DFT results

formula & symmetry & method & remark & result \\
\hline
Ca$_{4}$Ag$_{3}$Bi & R$\bar{3}$m & SOGGA & - & volume of the unit cell (hexagonal axes) 608.9 Å³; number of formula units Z 3; volume per atom 25.37 Å³ \\
CuNi & Pmma & TM & - & volume of the unit cell 43.16 Å³; number of formula units Z 2 \\
V$_{4}$SiC$_{2}$ & Cmcm & DFT (r2SCAN) & - & cell volume 303.8 Å³; number of atoms in the cell 28 \\
Ni$_{3}$BeSi$_{4}$ & R3m & DFT (r2SCAN) & - & unit cell volume (hexagonal axes) 285.8 Å³; number of formula units Z 3; volume per atom 11.91 Å³ \\
ZrTi$_{3}$Mn$_{8}$ & P3m1 & DFT (r2SCAN) & - & unit cell volume 178.1 Å³; number of formula units Z 1 \\
Sc$_{2}$Pt$_{2}$Pd$_{2}$ZnCd & P$\bar{4}$m2 & MACE-MPA-0 (machine-learned potential) & - & conventional cell volume 134.6 Å³; number of atoms in the cell 8 \\
MgSnBr$_{6}$ & R$\bar{3}$ & DFT (PBEsol) & doubtful: it relaxed to a cell whose proportions differ from the given one's by over 8% & conventional cell volume (hexagonal axes) 671.9 Å³; number of formula units Z 3; volume per atom 28.00 Å³ \\
SrLaCuN2 & Cmmm & DFT (r2SCAN) & - & unit cell volume (20 atoms) 356.0 Å³ \\